Computed values

At the r2SCAN level, AlInN$_2$(1 1 0) (Pna2$_1$) shows an E$_{surf}$ of 1.89 J/m2.
According to r2SCAN, Au$_2$Ag$_2$Sb (P4/mbm) has a Drude plasma frequency of 6.95 eV, a root-mean-square Fermi velocity of 10.9 ×10⁵ m/s, a λ × ρ$_0$ of 11.7 ×10⁻¹⁶ Ω m², a minimum plasma frequency of 6.61 eV, a max. plasma freq. of 7.57 eV and a resistivity scaling figure of merit ρλ for the best axis of 9.68 ×10⁻¹⁶ Ω m².
According to r2SCAN, Ba14Rh3Ag6 (P3m1) has a volume per atom of 40.7 A^3/atom.
At the r2SCAN level, Sc$_2$OSe$_2$ (C2/m) shows a bulk modulus B$_0$ of 67 GPa.